DFT results

| compound | symmetry | case | method | remark | result |
|---|---|---|---|---|---|
| orthorhombic Hf₃Pt | #63 | - | PET-OMat-S (machine-learned potential) | - | volume 20.7 Å³ per atom |
| monoclinic potassium hexafluorohafnate | #15 | conduction-band electrons | HSE06 + SOC | - | Seebeck coefficient at 300 K (doping 1e+18 per cm³) -655 μV/K; Seebeck coefficient at 300 K (doping 1e+19 per cm³) -457 μV/K; Seebeck coefficient at 300 K (doping 1e+20 per cm³) -268 μV/K; Seebeck coefficient at 300 K (doping 1e+21 per cm³) -121 μV/K |
| tetragonal SrNbIr₂Al | #119 | - | r2SCAN meta-GGA | - | reflectance (450 nm) 45 %; reflectance (550 nm) 47 %; reflectance (633 nm) 49 %; reflectance (650 nm) 47 % |
| monoclinic Bi₂Sb₂STe₅ | #10 | 2D sheet, 2-layer slab | PET-OMat-S+D3(BJ) (machine-learned potential) | - | cleavage energy 0.41 J/m² |
| trigonal BaCaCd₂Ag₂ | #164 | - | mBEEF | - | energy of formation -0.39 eV per atom |
| hexagonal MoSe₂(0001)/trigonal CaMg₂Sb₂(0001) interface, fit 2 | - | - | r2SCAN+rVV10 | - | work of separation 0.425 J/m²; shortest distance across 2.77 Å; interface dipole 0.548 eV |
| antiperovskite Sr3SnO | Pm-3m | -2% biaxial strain in the (001) plane | r2SCAN meta-GGA | - | theoretical band gap 0.00 eV |
| tetragonal Cs₂ZnCl₅ | #123 | - | DFT (PBEsol) | - | density of states within about 0.4 eV of the Fermi level 1.070 states/eV per atom; elastic constant C11 11.07 GPa; elastic constant C12 15.54 GPa; elastic constant C13 10.66 GPa; elastic constant C33 34.11 GPa; elastic constant C44 9.69 GPa |
| Cd2SiAs4 | Pnma | - | r2SCAN meta-GGA | - | energy above hull 6 meV/atom; cohesive energy 2.79 eV/atom; density 5.41 g/cm³ |
| monoclinic Sc₁₇HfZr₇Al₁₅C₃₂ | #8 | - | r2SCAN meta-GGA | - | energy of formation -0.66 eV per atom |
| cubic InAs(100) deposited on cubic ZnTe(100), fit 2 | - | - | r2SCAN+rVV10 with HSE06 band edges | this method missed its lab check | conduction offset (film less substrate) -1.88 eV |
| tetragonal Na₃LiTi₂F₁₂ | #114 | - | r2SCAN meta-GGA | - | energy above hull 0.0 meV/atom; cohesive energy 4.85 eV/atom; density 2.85 g/cm³ |
| orthorhombic Cr₃AlB₄ | #47 | - | r2SCAN meta-GGA | - | plasma frequency 1.28 eV; rms Fermi velocity 1.74 ×10⁵ m/s; resistivity times mean free path 57.1 ×10⁻¹⁶ Ω m²; lowest plasma frequency 0.37 eV; highest plasma frequency 1.56 eV; resistivity times mean free path along best axis 39.3 ×10⁻¹⁶ Ω m² |
| Eu2H3F | P-3m1 | - | DFT (PBEsol) | - | transverse speed of sound in a polycrystal 1.968 km/s; elastic Debye temperature 283.8 K |
| monoclinic InGa₂Al₃As₄Bi₂ | #8 | - | HSE06 hybrid DFT | doubtful: the gap is so narrow that the bands may be inverted | mean electron mass 0.05 electron masses |
| amorphous Zr₀.₆₅Hf₀.₃₅O₂ | - | - | r2SCAN meta-GGA | a learned potential made the glass | static dielectric constant 23.032 |